We ran r2SCAN meta-GGA on Ba2SrYO4 in P2/m and found that its plasma frequency ωp is 3.56 eV, its Fermi-surface rms average of vF is 6.18 ×10⁵ m/s, its ρ0λ product is 24.7 ×10⁻¹⁶ Ω m², its min. plasma freq. is 2.61 eV, its maximum Drude plasma frequency is 4.12 eV and its product of resistivity and electron mean free path along the most favourable axis is 19.1 ×10⁻¹⁶ Ω m².
When an O-site vacancy in tetragonal Ba3Sn2O7 in I4/mmm (2b position, fractional coordinates 0, 0, 0.5) is calculated with DD-RSH-CAM (remark: further charges may be stable), the (2+/+) charge transition level above the VBM is 3.53 eV, the (2+/+) charge transition level below the CBM is 1.31 eV, the (+/0) charge transition level above the VBM is 3.63 eV and the (+/0) charge transition level below the CBM is 1.21 eV.